First-principles data

PbSnI4 (C2/m); r2SCAN+rVV10; monolayer electron affinity: 3.68 eV; layer thickness z_max − z_min from atomic coordinates: 3.77 Å; relaxation strain of the exfoliated layer: 0.0 %; stacking period per layer in the parent crystal: 7.05 Å; distance of closest approach between atoms of different layers: 4.18 Å
Li4FeSiO6 (C2); r2SCAN+U; net spin moment: 0.0 μB/atom
Pt(001)/GaN(0001) interface with Mg on the Ga site, 1.42×10¹⁴ per cm²; DFT-r2SCAN (remark: the reference site may not be converged; a lone dopant may differ; an idealized interface; this method failed its lab check on Si and Ge); ΔE_seg (GaN bulk → interface): -0.71 eV
Hf3Nb2Ga3 (P63/mcm), (10-12) surface; the study of adsorption in HSE06+D4 (starting from r2SCAN's structures); E_ads of CO (HSE06+D4): -3.814 eV
GaIrO4 (P21/c); DFT-r2SCAN; normalized volume derivative of the magnetic moment, (V/M)(dM/dV): 1.78; bulk modulus (K): 232 GPa
amorphous SiYCaOxNy (Si:Y:Ca = 77:18:5, O:N = 57:43); r2SCAN+rVV10 (remark: a learned potential made the glass); volumetric mass density: 3.19 g/cm³
TiW (Amm2); DFT-r2SCAN; temperature coefficient of resistance (TCR) at room temperature: 0.37 % per K; 77 K resistivity: 3.9 μΩ·cm; 8 nm wire resistivity at room temperature along the best of three axes: 30 μΩ·cm; 300 K current-weighted mean free path of conduction electrons: 4.3 nm; transport relaxation time τtr (Drude model, 300 K): 8.6 fs; Wiedemann–Franz estimate of κe at room temperature: 26 W m⁻¹ K⁻¹
hexagonal MnNiGa (P63/mmc); DFT-r2SCAN; average Bader charge of Mn: 0.62 e; average Bader charge of Ni: -0.57 e; average Bader charge of Ga: -0.05 e